DFT results

PdCuAu5 (Cmmm) | r2SCAN meta-GGA | PDOS(E_F) of palladium 4d orbitals per eV per atom of Pd: 0.38 | PDOS(E_F) of copper 3d orbitals per eV per atom of Cu: 0.074 | PDOS(E_F) of gold 5d orbitals per eV per atom of Au: 0.10
BaAuZnGe2 (I-4m2) | r2SCAN meta-GGA | PDOS(E_F) of barium 5d orbitals per eV per atom of Ba: 0.34 | PDOS(E_F) of gold 5d orbitals per eV per atom of Au: 0.11 | PDOS(E_F) of zinc 3d orbitals per eV per atom of Zn: 0.011 | PDOS(E_F) of germanium 4s orbitals per eV per atom of Ge: 0.026 | PDOS(E_F) of germanium 4p orbitals per eV per atom of Ge: 0.37
Ba2PdAu3Al4 (P-4m2) | r2SCAN meta-GGA | PDOS(E_F) of barium 5d orbitals per eV per atom of Ba: 0.67 | PDOS(E_F) of palladium 4d orbitals per eV per atom of Pd: 0.20 | PDOS(E_F) of gold 5d orbitals per eV per atom of Au: 0.098 | PDOS(E_F) of aluminum 3p orbitals per eV per atom of Al: 0.71
ZrTi2N4 (Cmcm) | r2SCAN meta-GGA | PDOS(E_F) of zirconium 4d orbitals per eV per atom of Zr: 0.031 | PDOS(E_F) of titanium 3d orbitals per eV per atom of Ti: 0.053 | PDOS(E_F) of nitrogen 2p orbitals per eV per atom of N: 0.070
Mg4NiPt3 (I4/mmm) | r2SCAN meta-GGA | PDOS(E_F) of nickel 3d orbitals per eV per atom of Ni: 0.61 | PDOS(E_F) of platinum 5d orbitals per eV per atom of Pt: 0.24
Mg6VH16 (Fm-3m) | r2SCAN meta-GGA | PDOS(E_F) of vanadium 3d orbitals per eV per atom of V: 0.035 | PDOS(E_F) of hydrogen 1s orbitals per eV per atom of H: 0.065
AuRhTe4 (P2/m) | r²SCAN+rVV10 | PDOS(E_F) of gold 5d orbitals per eV per atom of Au: 0.11 | PDOS(E_F) of rhodium 4d orbitals per eV per atom of Rh: 0.24 | PDOS(E_F) of tellurium 5s orbitals per eV per atom of Te: 0.016 | PDOS(E_F) of tellurium 5p orbitals per eV per atom of Te: 0.22
Au8Sn2Bi (C2/m) | r2SCAN meta-GGA | PDOS(E_F) of gold 5d orbitals per eV per atom of Au: 0.097 | PDOS(E_F) of tin 5s orbitals per eV per atom of Sn: 0.12 | PDOS(E_F) of tin 5p orbitals per eV per atom of Sn: 0.42 | PDOS(E_F) of bismuth 6s orbitals per eV per atom of Bi: 0.023 | PDOS(E_F) of bismuth 6p orbitals per eV per atom of Bi: 0.91
SrCaIrO6 (P-31c) | r2SCAN meta-GGA | PDOS(E_F) of strontium 4d orbitals per eV per atom of Sr: 0.13 | PDOS(E_F) of calcium 3d orbitals per eV per atom of Ca: 0.081 | PDOS(E_F) of iridium 5d orbitals per eV per atom of Ir: 1.60 | PDOS(E_F) of oxygen 2p orbitals per eV per atom of O: 0.46
BaPd2Bi (Pmmn) | r²SCAN+rVV10 | PDOS(E_F) of barium 5d orbitals per eV per atom of Ba: 0.41 | PDOS(E_F) of palladium 4d orbitals per eV per atom of Pd: 0.30 | PDOS(E_F) of bismuth 6s orbitals per eV per atom of Bi: 0.026 | PDOS(E_F) of bismuth 6p orbitals per eV per atom of Bi: 0.56
MgAu4Zn2In (R-3m) | r2SCAN meta-GGA | PDOS(E_F) of gold 5d orbitals per eV per atom of Au: 0.057 | PDOS(E_F) of zinc 3d orbitals per eV per atom of Zn: 0.006 | PDOS(E_F) of indium 5s orbitals per eV per atom of In: 0.12 | PDOS(E_F) of indium 5p orbitals per eV per atom of In: 0.33
ZrSbS4 (C2/m) | r²SCAN+rVV10 | PDOS(E_F) of zirconium 4d orbitals per eV per atom of Zr: 0.47 | PDOS(E_F) of antimony 5s orbitals per eV per atom of Sb: 0.41 | PDOS(E_F) of antimony 5p orbitals per eV per atom of Sb: 0.030 | PDOS(E_F) of sulfur 3p orbitals per eV per atom of S: 0.24
Ba8Ga2Sn (C2/m) | r2SCAN meta-GGA | PDOS(E_F) of barium 5d orbitals per eV per atom of Ba: 0.40 | PDOS(E_F) of gallium 4s orbitals per eV per atom of Ga: 0.025 | PDOS(E_F) of gallium 4p orbitals per eV per atom of Ga: 0.34 | PDOS(E_F) of tin 5s orbitals per eV per atom of Sn: 0.023 | PDOS(E_F) of tin 5p orbitals per eV per atom of Sn: 0.13
RuIr2Zn (P4/mmm) | r2SCAN meta-GGA | PDOS(E_F) of ruthenium 4d orbitals per eV per atom of Ru: 1.03 | PDOS(E_F) of iridium 5d orbitals per eV per atom of Ir: 0.60 | PDOS(E_F) of zinc 3d orbitals per eV per atom of Zn: 0.019
Sc3Fe2Ge7 (Cmmm) | r2SCAN meta-GGA | PDOS(E_F) of scandium 3d orbitals per eV per atom of Sc: 0.61 | PDOS(E_F) of iron 3d orbitals per eV per atom of Fe: 0.96 | PDOS(E_F) of germanium 4s orbitals per eV per atom of Ge: 0.049 | PDOS(E_F) of germanium 4p orbitals per eV per atom of Ge: 0.23
Mg2Pd5As (Pbam) | r2SCAN meta-GGA | PDOS(E_F) of palladium 4d orbitals per eV per atom of Pd: 0.30 | PDOS(E_F) of arsenic 4s orbitals per eV per atom of As: 0.13 | PDOS(E_F) of arsenic 4p orbitals per eV per atom of As: 0.49
WMo5 (Cmmm) | r2SCAN meta-GGA | PDOS(E_F) of tungsten 5d orbitals per eV per atom of W: 0.37 | PDOS(E_F) of molybdenum 4d orbitals per eV per atom of Mo: 0.47
Mg3Zr12Ti (P4/mmm) | r2SCAN meta-GGA | PDOS(E_F) of zirconium 4d orbitals per eV per atom of Zr: 1.11 | PDOS(E_F) of titanium 3d orbitals per eV per atom of Ti: 0.93
Ce4AmO9 (Imm2) | r²SCAN+U | PDOS(E_F) of cerium 5d orbitals per eV per atom of Ce: 0.023 | PDOS(E_F) of cerium 4f orbitals per eV per atom of Ce: 1.87 | PDOS(E_F) of americium 6d orbitals per eV per atom of Am: 0.031 | PDOS(E_F) of americium 5f orbitals per eV per atom of Am: 0.41 | PDOS(E_F) of oxygen 2p orbitals per eV per atom of O: 0.017
Ni2ZnSi (P4/mmm) | r2SCAN meta-GGA | PDOS(E_F) of nickel 3d orbitals per eV per atom of Ni: 0.38 | PDOS(E_F) of zinc 3d orbitals per eV per atom of Zn: 0.009 | PDOS(E_F) of silicon 3p orbitals per eV per atom of Si: 0.21
Hf2NbAu (P4/mmm) | r2SCAN meta-GGA | PDOS(E_F) of hafnium 5d orbitals per eV per atom of Hf: 0.86 | PDOS(E_F) of niobium 4d orbitals per eV per atom of Nb: 1.06 | PDOS(E_F) of gold 5d orbitals per eV per atom of Au: 0.13
Ca2Ir4GaP3 (P-4m2) | r2SCAN meta-GGA | PDOS(E_F) of calcium 3d orbitals per eV per atom of Ca: 0.21 | PDOS(E_F) of iridium 5d orbitals per eV per atom of Ir: 0.28 | PDOS(E_F) of gallium 4s orbitals per eV per atom of Ga: 0.047 | PDOS(E_F) of gallium 4p orbitals per eV per atom of Ga: 0.30 | PDOS(E_F) of phosphorus 3p orbitals per eV per atom of P: 0.18
TiPdSb (P-62m) | r2SCAN meta-GGA | PDOS(E_F) of titanium 3d orbitals per eV per atom of Ti: 0.30 | PDOS(E_F) of palladium 4d orbitals per eV per atom of Pd: 0.026 | PDOS(E_F) of antimony 5s orbitals per eV per atom of Sb: 0.002 | PDOS(E_F) of antimony 5p orbitals per eV per atom of Sb: 0.022
KLiSn (I4/mmm) | r2SCAN meta-GGA | PDOS(E_F) of tin 5s orbitals per eV per atom of Sn: 0.015 | PDOS(E_F) of tin 5p orbitals per eV per atom of Sn: 0.57